YRhIn5 [P4/mmm] | r2SCAN | energy width ΔE of the hyperbolic window 0.00 eV | average interband dielectric loss factor ε″ over the 800–2500 nm band 29
Bi₃As [Pmm2] | r2SCAN+rVV10 | energy width ΔE of the hyperbolic window 0.03 eV | average interband dielectric loss factor ε″ over the 800–2500 nm band 67
In₄Zn₃MgBa₂ [P-4m2] | r2SCAN | energy width ΔE of the hyperbolic window 0.00 eV | average interband dielectric loss factor ε″ over the 800–2500 nm band 23
Bi₃SnIn₂ [P2₁/m] | r2SCAN+rVV10 | energy width ΔE of the hyperbolic window 0.00 eV | average interband dielectric loss factor ε″ over the 800–2500 nm band 90
ZnPdSr₂ [R3m] | r2SCAN+rVV10 | energy width ΔE of the hyperbolic window 0.00 eV | average interband dielectric loss factor ε″ over the 800–2500 nm band 25
CuPt₃Sr₂Si₄ [P-4m2] | r2SCAN | energy width ΔE of the hyperbolic window 0.00 eV | average interband dielectric loss factor ε″ over the 800–2500 nm band 37
Sn₃GaIn₂ [C2/m] | r2SCAN | energy width ΔE of the hyperbolic window 0.00 eV | average interband dielectric loss factor ε″ over the 800–2500 nm band 69
Zn₄Ag₃Pd [Pmna] | r2SCAN | energy width ΔE of the hyperbolic window 0.00 eV | average interband dielectric loss factor ε″ over the 800–2500 nm band 43
RuNb₃ [P4/mmm] | r2SCAN | energy width ΔE of the hyperbolic window 0.00 eV | average interband dielectric loss factor ε″ over the 800–2500 nm band 56
Al₂IrSr [R3m] | r2SCAN | energy width ΔE of the hyperbolic window 0.23 eV | average interband dielectric loss factor ε″ over the 800–2500 nm band 27
Pd6SnAs [P4/mmm] | r2SCAN | energy width ΔE of the hyperbolic window 0.00 eV | average interband dielectric loss factor ε″ over the 800–2500 nm band 42
Y5AsSe5 [C2/m] | r2SCAN+rVV10 | energy width ΔE of the hyperbolic window 0.00 eV | average interband dielectric loss factor ε″ over the 800–2500 nm band 4.3
IrY₂Ge [P2₁/m] | r2SCAN | energy width ΔE of the hyperbolic window 0.00 eV | average interband dielectric loss factor ε″ over the 800–2500 nm band 34
Zn₃Cu₂Pt [P-3m1] | r2SCAN | energy width ΔE of the hyperbolic window 0.00 eV | average interband dielectric loss factor ε″ over the 800–2500 nm band 25
Al₆ZnPd₂ [C2/m] | r2SCAN | energy width ΔE of the hyperbolic window 0.00 eV | average interband dielectric loss factor ε″ over the 800–2500 nm band 82
In₄Ag [I4/m] | r2SCAN | energy width ΔE of the hyperbolic window 0.00 eV | average interband dielectric loss factor ε″ over the 800–2500 nm band 67